Calculated properties

## BaLa2PtO5 (P4/mbm), Pt on La's site
HSE06 hybrid DFT results
trap level Et − Ev (2-/3-): 2.07 eV
trap depth Ec − Et (2-/3-): 1.60 eV

## Y6IrSe3S2 (No. 12)
r2SCAN meta-GGA results
density of states at the Fermi energy: 0.40 per eV per atom

## La3Mg2Sb6 (C2/m)
r2SCAN+rVV10 results
DOS at the Fermi level (SOC included): 0.13 per eV per atom

## GeSiS4 (No. 82), substitutional nitrogen impurity at the sulfur site
r2SCAN with HSE06 band edges results
ZPL energy for electron capture by the 0 charge state: 2.39 eV
E_rel (e⁻ capture at q = 0): 0.66 eV
average vibrational quantum for electron capture by a centre of charge 0: 52 meV
HR factor S, lower limit (e⁻ capture, charge state 0): 12.8
classical electron capture barrier for charge state 0: 1.13 eV
luminescence peak if a centre of charge 0 captures an electron radiatively: 1.73 eV

## Ga2Al2N3P (No. 8)
DFT (PBEsol) results
atomic volume: 13.0 Å^3/atom

## RbCs2TeH (No. 123)
DFT (PBEsol) results
lowest zone-center optical phonon frequency (negative if imaginary): 25.87 cm⁻¹
average high-frequency dielectric constant: 4.360
isotropically averaged refractive index n(λ → ∞): 2.088

## SnGe2 (I-4m2)
r2SCAN meta-GGA results
average DOS within approximately ±0.4 eV of the Fermi level: 0.047 states/eV per atom

## TlIn(PO4)F (No. 33), temperature: 600, phases: crystal
r2SCAN meta-GGA results
AIMD crystal volume at 600 K: 15.75 Å^3/atom

## RbKGeBr4 (I4mm)
r2SCAN+rVV10 results
electron effective mass: 0.24 m0

## BaGe2As2 (P42mc), S on As's site
HSE06 hybrid DFT results
trap level Et − Ev (+/0): 0.69 eV
trap depth Ec − Et (+/0): 0.01 eV

## La3ZnGa3Ge2 (P-62m)
r2SCAN meta-GGA results
minimum Zn–Ga interatomic distance: 2.78 Å
minimum Ga–Ge interatomic distance: 2.91 Å
minimum La–Zn interatomic distance: 2.97 Å

## non-crystalline SnO2-ZnO-Ga2O3 (39.5 mol% ZnO and 16.3 mol% Ga2O3, balance SnO2)
r2SCAN+rVV10 results
remark: a learned potential made the glass; this method failed its lab check; its conductivities tend to be low
thermal conductivity (Allen-Feldman, 300 K): 0.830 W/(m K)
thermal diffusivity at room temperature: 0.318 mm²/s

## Ru(0001) on ZnTiO3(10−14) (ilmenite structure)
r2SCAN+rVV10 results
remark: this method failed a lab check: a work of adhesion's change between two substrates
interfacial cleavage energy: 1.63 J/m²
W_adh (upper limit 2 × metal surface energy): 1.63 J/m²
equilibrium contact angle: 120 °

## ZrAu2Al (Fm-3m), Ti substituting for Zr, 1 in 8
r2SCAN+rVV10 results
average DOS within approximately ±0.4 eV of the Fermi level: 0.346 states/eV per atom

## Sc2SiSe (P4/mmm)
r2SCAN meta-GGA results
real part ε1 of the complex permittivity for 633 nm light: 5.4
imaginary part of the dielectric function at 633 nm: 12

## K2Mg2Si2O7 (No. 162)
SevenNet-0+D3(BJ) (machine-learned potential) results
lowest zone-center optical phonon frequency (negative if imaginary): 134.9 cm⁻¹